monoclinic Y6Zn3SiGe2 (C2/m, No. 12)
functional: r2SCAN+D3(BJ)
unit cell volume: 522.3 Å³
number of formula units Z: 2

tetragonal MgPt2In (P4/mmm, No. 123)
functional: r2SCAN
cell volume (4 atoms): 66.71 Å³

K2Si4O9 wadeite
functional: BEEF-vdW
cell volume (30 atoms): 375.9 Å³

rhombohedral Mg2Pd2Zn15 (R-3m, No. 166)
functional: r2SCAN
unit cell volume (hexagonal axes): 860.7 Å³
number of formula units Z: 3

orthorhombic Ti2Si3C5 (Imm2, No. 44)
functional: r2SCAN
unit-cell volume: 227.9 Å³
number of atoms in the cell: 20

tetragonal Hf5Fe4Al (P4/mmm, No. 123)
functional: PBEsol
unit-cell volume: 155.3 Å³
number of atoms in the cell: 10

TiN
functional: PBEsol
cell volume: 74.32 Å³
number of atoms in the cell: 8

hexagonal Na2Sr2CS (P-6, No. 174)
functional: PBEsol
conventional cell volume: 387.0 Å³
number of formula units Z: 3

rhombohedral TlRuCl6 (R-3m, No. 166)
functional: r2SCAN+rVV10
cell volume V (hexagonal axes): 608.2 Å³
number of formula units Z: 3

tetragonal Fe2Al (I4/mcm, No. 140)
functional: r2SCAN
unit cell volume: 156.2 Å³
number of atoms in the cell: 12

orthorhombic Mg2Cd4SeTe5 (Pmm2, No. 25)
functional: PBEsol+D3(BJ)
volume of the conventional unit cell (Z = 1): 377.5 Å³
volume per atom: 31.46 Å³

TiAl5TaMn2 (Cm)
functional: PET-OMat-S (machine-learned potential)
unit cell volume (18 atoms): 263.5 Å³
volume per atom: 14.64 Å³

orthorhombic Ca2BiRu2O7 (Cmc21, No. 36)
functional: r2SCAN+rVV10
volume of the unit cell (Z = 4): 594.2 Å³

hexagonal Nb4SbS8 (P63/mmc, No. 194)
functional: r2SCAN
unit cell volume: 540.0 Å³
number of atoms in the cell: 26

tetragonal GaAlN2 (P4/nmm, No. 129)
functional: LDA
volume of the unit cell: 70.09 Å³
number of atoms in the cell: 8
volume per atom: 8.761 Å³

trigonal SiGe (P3m1, No. 156)
functional: PET-MAD-S 1.6 (machine-learned potential)
conventional cell volume: 171.3 Å³
number of atoms in the cell: 8